First-principles data

elemental iron (Fe) [Fm-3m] / PBEsol+DMFT (remark: doubtful: the result may owe much to the strain of another method's geometry) / electronic heat capacity coefficient γ 7.201 mJ/(mol K²); vs observed: Fe (α, Im-3m): Sommerfeld coefficient 5.02 mJ/(mol K²) (low temperature)
Ru2Al3 [I4/mmm], +1% uniaxial strain along [100] / PBEsol+DMFT / electronic heat capacity coefficient γ 3.075 mJ/(mol K²)
La4PtSi3 [Pmm2] / DFT-r2SCAN / energy above hull 47 meV/atom / cohesive energy 5.31 eV/atom / states at Fermi level 0.62 per eV per atom / unenhanced Sommerfeld coefficient 11.60 mJ/(mol K²) / density 6.65 g/cm³ / formation energy with spin-orbit coupling -0.884 eV/atom
pyrite-type MgTe2 [Pa-3] / DFT-r2SCAN / mean linear thermal expansion coefficient at 300 K 13.99 10⁻⁶/K / mean Grüneisen parameter at 300 K 1.303 / heat capacity at constant pressure at 300 K 73.05 J/(mol K) / entropy at 298.15 K 120.39 J/(mol K)